* MnPSe3 (R-3): LAK unit cell volume (hexagonal axes) 760.8 Å³, number of formula units Z 6
* Mg4SnSiO8 (P3m1): rigid-ion Morse (force field) unit cell volume (14 atoms) 163.2 Å³